When monoclinic K2FeGe3Se8 (P2_1, No. 4) is calculated with HSEsol, the calculated electronic band gap is 2.2 eV. When it is measured, the band gap is 1.95 eV (monoclinic).
When rhombohedral Li3Zr3TiNi4In3Pb (R3m, No. 160) is calculated with DFT-HSE06, the calculated electronic band gap is 0.6 eV.
When MgPbSn2Te4 (P2/m) (+3% biaxial strain in the (001) plane) is calculated with DFT-HSE06, the calculated electronic band gap is 0.2 eV.
We ran B3LYP on monoclinic Be4Si3CN8 (C2, No. 5) (uniaxially strained by -3.6% along [001]) and found that its calculated electronic band gap is 5.6 eV.
When tetragonal FeRu2Rh9 (P4/mmm, No. 123) is calculated with DFT-r2SCAN, the calculated electronic band gap is 0.0 eV.
We ran DFT-HSE06 on tetragonal Pd5TlAs (P4/mmm, No. 123) and found that its calculated electronic band gap is 0.0 eV.
When a tetragonal Sc2Cu2Bi(101) slab (P4/mbm, No. 127) (5.0 Å slab) is calculated with DFT-HSE06, the calculated electronic band gap is 0.0 eV.
We ran r2SCAN+U on monoclinic KCo(SeO4)2 (C2/m, No. 12) and found that its calculated electronic band gap is 1.6 eV.